Formula  Symmetry  Functional  Net moment [μB/formula unit]
Ga3V12P  Pmmm  r2SCAN  0.00
Rh3ScGe2  P6/mmm  r2SCAN  0.00